First-principles data

r²SCAN+rVV10 run on K2Sn5Cl12 in C2/m finished: volume = 29 Å³ per atom